{"formula": "La1 Mo6 Te8", "sg": "R-3", "xc": "r2SCAN+rVV10", "magnitude of e²qQ/h at the Mo site [MHz]": 1.95, "position of the highest-frequency peak in the molybdenum NQR spectrum [MHz]": 0.568}
{"formula": "calcium zirconium selenide", "sg": "Pnma", "xc": "GLLB-SC", "directional harmonic mean hole mass ⟨1/m_h*⟩⁻¹ [mₑ]": 0.599}
{"formula": "CoGa2", "sg": "I4/mmm", "case": "(100) surface, 5.9 Å film", "xc": "r2SCAN+rVV10", "electron work function [eV]": 4.64}
{"formula": "Au5 In1 La1", "sg": "I-4m2", "xc": "r²SCAN", "remark": "metallic, and in good metals electrons carry most of the heat", "K/G": 4.25, "v_l [km s⁻¹]": 3.23, "v_t [km s⁻¹]": 1.37, "mean sound speed [km s⁻¹]": 1.55, "Debye temperature T_D [K]": 168, "κ_min [W m⁻¹ K⁻¹]": 0.44}
{"formula": "manganese(III) carbonate", "sg": "P-1", "xc": "r2SCAN+U", "C45 [GPa]": 0.2, "C46 [GPa]": 0.5, "C56 [GPa]": 2.3}
{"formula": "Ge1 Hf2 O8 Zr1", "sg": "I-4", "xc": "SG4", "V/N [A^3/atom]": 10.7}
{"formula": "C1 Nb1 Sn1 Zr1", "sg": "P-3m1", "xc": "r²SCAN", "Nb–C nearest-neighbor distance [Å]": 2.22, "Zr–C nearest-neighbor distance [Å]": 2.30, "Nb–Sn nearest-neighbor distance [Å]": 2.98}
{"formula": "KLuIn2Br6", "sg": "R3", "xc": "r²SCAN", "minimum optical phonon frequency ω_min at the Γ point (imaginary modes negative) [cm-1]": 31.48, "mean clamped-ion dielectric constant": 3.516, "polarization-averaged long-wavelength refractive index": 1.875, "birefringence (n_e − n_o)": -0.041}
{"formula": "orthoenstatite-type magnesium metagermanate", "xc": "r²SCAN", "lattice vibrational free energy at 50 K [meV per atom]": 77, "lattice vibrational free energy at 100 K [meV per atom]": 77, "lattice vibrational free energy at 200 K [meV per atom]": 70, "lattice vibrational free energy at 298 K [meV per atom]": 57, "lattice vibrational free energy at 600 K [meV per atom]": -18, "lattice vibrational free energy at 1000 K [meV per atom]": -171}
{"formula": "tetragonal yttrium niobate", "sg": "I41/a", "case": "oxygen vacancy defect", "xc": "r2SCAN with HSE06 band edges", "remark": "further charges may be stable", "0–0 transition energy for hole capture starting from charge state +1 [eV]": 3.24, "relaxation energy for hole capture in charge state +1 [eV]": 1.21, "mean phonon energy of the q → q + 1 hole-capture transition with q = +1 [meV]": 52, "lower bound on the Huang–Rhys factor S for hole capture in charge state +1": 23.3, "crossing-point barrier for nonradiative multiphonon hole capture by the center in charge state +1 [eV]": 0.84, "photoluminescence peak energy for radiative recombination of a valence-band hole with the defect in charge state +1 [eV]": 2.02}
{"formula": "Ag1 Se2 Te1", "sg": "I4/mmm", "xc": "r²SCAN", "number of electrons in occupied 4p states per Se atom": 4.3, "occupied Se 4p band center relative to the Fermi level [eV]": -3.41}
{"formula": "Ag1 F6 Fr2 Ni1", "sg": "I4/mmm", "xc": "r2SCAN+U", "V/N [A^3/atom]": 17.3}